Computed values

With DFT (r2SCAN), we obtain for ScHf₅N₅ (space group C2/m) a compression modulus of 240 GPa.
Calculations on In₇P₃As₃Sb (space group R3m) with DFT (PBEsol) yield a compression modulus of 57 GPa.
Calculations on cubic Laves phase NbCo₂ with PET-OMat-S (machine-learned potential) yield a compression modulus of 202 GPa.
With r²SCAN+D3, we obtain for bcc W a compression modulus of 329 GPa. When it is measured, the bulk modulus is 312 GPa.
With DFT (r2SCAN), we obtain for Sc₂Zn₂Sn (space group P4/mbm) a compression modulus of 84 GPa.
Calculations on Zr₅TaRu₄ (space group P4/mmm) with DFT (r2SCAN) yield a compression modulus of 178 GPa.